Calculations on Ir4 Sc3 Sn1 (space group R-3m) with r2SCAN yield a net magnetic moment of 0.12 μB/atom.

Calculations on a F dopant on a Se site (FSe) in Ag1 Ga1 P2 Se6 (space group P-31c) with HSE06 yield a transition level above valence band (+1/-1) of 0.87 eV and a transition level below conduction band (+1/-1) of 0.49 eV.

Calculations on Al1 Ba6 Cu2 (space group Immm) with r2SCAN yield a formation energy of -0.02 eV/atom.

Calculations on Nb4NiInC2 (space group P-6m2) with r2SCAN yield an electrons per atom (filled shells, In 5p) of 2.1, a band centre from the Fermi level (filled shells, In 5p) of -3.35 eV, an electrons per atom (filled shells, C 2p) of 3.1 and a band centre from the Fermi level (filled shells, C 2p) of -4.67 eV.

Calculations on Cu2HgSnTe2S2 (space group C2) with r2SCAN + SOC (remark: The undoped crystal's own electrons and holes change the coefficient by 10 μV/K or more up to 10¹⁹ per cm³ at 300 K, up to 10²⁰ at 600 K and up to 10²⁰ at 900 K, and the second set's often at heavier doping and lower temperature too. Those values, of which some even have their sign reversed, hang on the gap, and on giving electrons and holes the same relaxation time. r2SCAN usually makes a gap too narrow. HSE06 gives these bands a gap of 0.51 eV) yield a undoped Seebeck coefficient (300 K) of -88 μV/K, a undoped Seebeck coefficient (600 K) of -100 μV/K and a undoped Seebeck coefficient (900 K) of -88 μV/K.

Calculations on C2H7N4SBr (space group P-1) with r2SCAN+rVV10 (remark: without LO-TO splitting) yield a highest zone-center phonon frequency of 3544 cm-1.

With r2SCAN, we obtain for Mg5TaIr6 (space group Immm) a colour CIELAB (L*) of 78, a colour CIELAB (a*) of -1, a colour CIELAB (b*) of 5 and a colour CIELAB (C*) of 6.

Calculations on F6 Fe1 Mg2 (space group P42/mnm) with r2SCAN+U yield an electrons per atom (filled shells, Fe 3d) of 6.1, a band centre from the valence band top (filled shells, Fe 3d) of -3.23 eV, an electrons per atom (filled shells, F 2p) of 5.8 and a band centre from the valence band top (filled shells, F 2p) of -5.26 eV.

Calculations on Sr2TmRuO6 (space group P21/c) with r2SCAN yield an electron density of states mass of 1.9 m_e, an effective density of conduction states at 300 K of 6.6e+19 per cm³, a distance to the next conduction band of its spin of 0.38 eV, a hole mass of 3.2 m_e, a hole density of states mass of 4.9 m_e and an effective density of valence states at 300 K of 2.7e+20 per cm³.

With r2SCAN with HSE06 band edges, we obtain for Cl on O's site in Ge3SiO8 (space group P3221) (site 6c at 0.19 0.55 0.92) (remark: further charges may be stable) a zero phonon line (hole capture at charge -1) of 4.24 eV, a relaxation energy (hole capture at charge -1) of 1.76 eV, a mean phonon energy (hole capture at charge -1) of 51 meV, a classical barrier to nonradiative capture (hole capture at charge -1) of 0.88 eV, an emission peak if radiative (hole capture at charge -1) of 2.48 eV and an emission width at 300 K (hole capture at charge -1) of 0.81 eV.

With r2SCAN+U, we obtain for Mg1 O3 V1 (space group Pnma) a net magnetic moment of 0.00 μB/atom.

Calculations on Au1 Ca1 Ga2 Pd1 (space group P4/nmm) with r2SCAN yield an electrons per atom (filled shells, Pd 4d) of 9.3, a band centre from the Fermi level (filled shells, Pd 4d) of -3.53 eV, an electrons per atom (filled shells, Au 5d) of 9.6, a band centre from the Fermi level (filled shells, Au 5d) of -5.35 eV, an electrons per atom (filled shells, Ga 4s) of 1.3 and a band centre from the Fermi level (filled shells, Ga 4s) of -6.53 eV.

Calculations on BaAu2Zn6 (space group P4/mmm) with r2SCAN yield a nearest neighbours (Au–Zn) of 2.63 Å, a nearest neighbours (Zn–Zn) of 2.68 Å and a nearest neighbours (Ba–Au) of 3.41 Å.

With r2SCAN with HSE06's shift, we obtain for glassy (ZnO)0.758(In2O3)0.242 (remark: a learned potential made the glass) a refractive index at 633 nm of 2.184.

With HSE06 + SOC, we obtain for Ca2 O8 W3 (space group Cm) a undoped Seebeck coefficient (best conducting, 900 K) of -211 μV/K, a undoped Seebeck coefficient (second, 900 K) of 789 μV/K and a undoped Seebeck coefficient (third, 900 K) of -246 μV/K.

Calculations on Pt3Ag2Au4 (space group Cm) with r2SCAN yield a net magnetic moment of 0.00 μB/atom.

Calculations on C1 N1 Rb1 (space group Pmmn) with PBEsol yield a mean electron effective mass of 1.17 m_e.

With r2SCAN+U, we obtain for C6 Ca3 Fe2 Mg1 O18 (space group P-1) an isochoric specific heat at 298 K of 0.760 J/(g K).

Calculations on Pd3 Sr1 Zn2 (space group P6/mmm) with r2SCAN yield a colour CIELAB (L*) of 81, a colour CIELAB (a*) of -2, a colour CIELAB (b*) of -1 and a colour CIELAB (C*) of 3.

With r2SCAN+rVV10, we obtain for the (110) face of Li2 Se3 Sn1 (space group Cc) a surface energy of 0.42 J/m2.

With HISS, we obtain for Al4 Ge1 N6 Zn1 (space group Cm) a theoretical widest gap near the Fermi level of 5.254 eV and a theoretical gap between filled and empty levels of 5.254 eV.

With r2SCAN+rVV10, we obtain for C18H20B2F6MnN12Sb (space group P-1) an energy above hull of 276 meV/atom, a cohesive energy of 4.85 eV/atom, a density of 2.01 g/cm³ and a formation energy with spin-orbit coupling of -0.391 eV/atom.

With r2SCAN + SOC, we obtain for tetragonal CsAuI3 perovskite (remark: The undoped crystal's own electrons and holes change the coefficient by 10 μV/K or more up to 10¹⁹ per cm³ at 600 K and up to 10¹⁹ at 900 K, and the second set's often at heavier doping and lower temperature too. Those values, of which some even have their sign reversed, hang on the gap, and on giving electrons and holes the same relaxation time. r2SCAN usually makes a gap too narrow. HSE06 gives these bands a gap of 0.73 eV) a undoped Seebeck coefficient (300 K) of -49 μV/K, a undoped Seebeck coefficient (600 K) of -57 μV/K and a undoped Seebeck coefficient (900 K) of -68 μV/K.

With r2SCAN+rVV10, we obtain for La5 P2 Sn2 (space group Cmce) an electrons per atom (filled shells, La 5d) of 2.1, an electrons per atom (filled shells, La 4f) of 0.1, a band centre from the Fermi level (filled shells, La 4f) of -1.70 eV, an electrons per atom (filled shells, Sn 5s) of 1.3, a band centre from the Fermi level (filled shells, Sn 5s) of -7.19 eV and an electrons per atom (filled shells, Sn 5p) of 2.8.